Simulation summary

At the r²SCAN level, monoclinic Fe2CaSrO6 in Cm shows a density ρ of 5.10 g cm⁻³, an energy relative to the most stable decomposition products of 16 meV atom⁻¹, a cohesive energy of 5.29 eV atom⁻¹ and a density of states at the Fermi level of 0.09 per eV per atom.
In the lab, Bi3AgS5 (C2/m) shows a density of 6.8 g/cm³ (pavonite, synthetic). At the r²SCAN+rVV10 level, monoclinic Bi3AgS5 in C2/m shows a density ρ of 6.76 g cm⁻³, an energy relative to the most stable decomposition products of -2 meV atom⁻¹ and a cohesive energy of 3.31 eV atom⁻¹.
At the r²SCAN+rVV10 level, LaCoC in P42/mmc shows a density ρ of 6.67 g cm⁻³, a cohesive energy of 5.84 eV atom⁻¹ and a density of states at the Fermi level of 0.47 per eV per atom.
At the r²SCAN level, monoclinic Sn2CdMgP4 in Pc shows a density ρ of 4.09 g cm⁻³, an energy relative to the most stable decomposition products of 3 meV atom⁻¹ and a cohesive energy of 3.15 eV atom⁻¹.
At the r²SCAN level, orthorhombic AuThLu in Pnma shows a density ρ of 12.64 g cm⁻³, an energy relative to the most stable decomposition products of 84 meV atom⁻¹, a cohesive energy of 5.10 eV atom⁻¹ and a density of states at the Fermi level of 1.02 per eV per atom.
According to r²SCAN+rVV10, rhombohedral Mg7Sr2As6 in R-3 has a density ρ of 3.72 g cm⁻³, an energy relative to the most stable decomposition products of 31 meV atom⁻¹ and a cohesive energy of 3.33 eV atom⁻¹.
At the GGA-PBE level, tetragonal SnTaTi2 in P4_2/mmc shows a density ρ of 8.95 g cm⁻³, an energy relative to the most stable decomposition products of 70 meV atom⁻¹, a cohesive energy of 5.65 eV atom⁻¹ and a density of states at the Fermi level of 1.76 per eV per atom.
According to GGA-PBE, monoclinic Cs2SiTe3 in C2/m has a density ρ of 3.73 g cm⁻³, an energy relative to the most stable decomposition products of 32 meV atom⁻¹ and a cohesive energy of 2.89 eV atom⁻¹.